Simulation summary

With PET-OMAD-S (machine-learned potential), we obtain for SrHN in I4mm, tetragonal a C44 of 9.96 GPa and a Voigt-Reuss-Hill Poisson ratio ν_VRH of 0.313.
Calculations on RhMnSi in Ima2, orthorhombic with r2SCAN meta-GGA yield a net magnetic moment μ of 1.31 μB per atom.
Calculations on chalcopyrite CuBSe2 in I-42d (-0.5% biaxial strain in the (100) plane) with HSE06 hybrid DFT yield a c-axis lattice parameter of 9.530 Å, a crystal density of 5.719 g/cm3, an average nearest-neighbour interatomic distance of 2.156 Å, a minimum first-shell coordination distance d_min of B of 2.073 Å, a longest B–X distance (X = first-shell neighbor) of 2.076 Å and an ε_⊥ (normal to the (100) plane) of 0.463 %.
With r2SCAN meta-GGA, we obtain for CrMoW₆ in Cmmm, orthorhombic an EFG V_zz (Mo) of 2.20 ×10²¹ V/m², an EFG asymmetry (Mo) of 0.07, an absolute value of eQV_zz/h at the molybdenum nucleus of 1.17 MHz, a highest-frequency Mo NQR line of 0.351 MHz, an EFG V_zz (Cr) of -0.17 ×10²¹ V/m² and an EFG asymmetry (Cr) of 0.04.
Calculations on ZnPt₄Sr₂Si₃ in P-4m2, tetragonal with r2SCAN meta-GGA yield a 400–700 nm absorption cross section per volume of a sphere in water in the small-particle limit of 26 μm²/μm³ and a 700–1350 nm absorption cross section per volume of a sphere in water in the small-particle limit of 6.4 μm²/μm³.
Calculations on MgPa₂Ca₃P₆ in C2/m, monoclinic with r2SCAN meta-GGA yield a ΔE_hull of 30 meV/atom, an atomization energy per atom of 4.76 eV per atom, a crystal density of 4.68 g/cm3 and a ΔH_f (incl. SOC) of -1.357 eV per atom.
With r²SCAN+U, we obtain for SnGeVO₆ in P4₂nm, tetragonal a mean on-site force constant Φ_ii of Sn of 431 N/m, a mean on-site force constant Φ_ii of Ge of 370 N/m, a mean on-site force constant Φ_ii of V of 365 N/m and a mean on-site force constant Φ_ii of O of 254 N/m.
With r2SCAN meta-GGA, we obtain for Ba6Mg2In in Fmmm a formation enthalpy of -0.17 eV per atom.
With r2SCAN meta-GGA, we obtain for an amorphous SiO₂/HfO₂ gate stack with 50% Al–50% Dy oxide dipole layer (remark: a learned potential made the glass) a ΔVt of -0.203 V, a Δt (thickness added to the stack) of 2.23 Å and a per-cation energy referenced to the corresponding crystalline oxide of 0.156 eV.
With r²SCAN+rVV10, we obtain for C₁₈H₃₃N₃O₅ in P1, triclinic an elastic modulus c11 of 27.5 GPa, an elastic modulus c12 of 6.6 GPa, an elastic modulus c13 of 3.4 GPa, an elastic modulus c22 of 16.9 GPa, an elastic modulus c23 of 6.2 GPa and an elastic modulus c33 of 29.8 GPa.
With r2SCAN meta-GGA, we obtain for CsNS₂O₄F₂ in P2₁/c, monoclinic a ΔE_hull of 105 meV/atom, an atomization energy per atom of 3.95 eV per atom and a crystal density of 2.96 g/cm3.
Calculations on K2TlFeF6 in P21/c with r²SCAN+U yield an electron DOS effective mass of 47 m0, an effective DOS N_c (T = 300 K) of 8e+21 per cm³, an energy difference from the first conduction band to the next with the same spin of 0.00 eV, a valence-band hole effective mass of 2.0 m0, a hole density-of-states effective mass of 3.4 m0 and an effective DOS N_v (T = 300 K) of 1.6e+20 per cm³.
With r²SCAN+rVV10, we obtain for C8H14K2O12 in P21/c a m_e*[001] of 9.6 m0 and a m_e* along b of 46 m0.
Calculations on C15H11NOS2 in P-1 with HSE06 hybrid DFT yield a calculated band gap of 3.04 eV.
With r2SCAN meta-GGA, we obtain for Mo₆Ti in R-3m, rhombohedral a modulus of rigidity (G) of 108 GPa, a Young modulus of 282 GPa, a Poisson ratio of 0.31, a crystal density of 9.48 g/cm3, a bulk modulus under hydrostatic loading of 248 GPa and a universal elastic anisotropy (A_U) of 0.35.
Calculations on amorphous antimony-selenium (41 at.% Sb and 59 at.% Se) with r²SCAN+rVV10 (remark: a learned potential made the glass; its conductivities tend to be high) yield a κ_min (Cahill-Pohl, 300 K) of 0.26 W m-1 K-1, a high-temperature amorphous limit of thermal conductivity (Cahill–Pohl) of 0.26 W m-1 K-1, a longitudinal speed of sound of 2.23 km/s and a transverse sound velocity of 1.21 km/s.